First-principles data

[PBEsol] rhombohedral SrIrCuZn (R3m, #160): resistivity times mean free path, ρλ (in the basal plane) = 15.56 10⁻¹⁶ Ω m², Poisson's ratio (Hill average) = 0.315, longitudinal speed of sound in a polycrystal = 3.696 km/s, transverse speed of sound in a polycrystal = 1.920 km/s, elastic Debye temperature = 232.8 K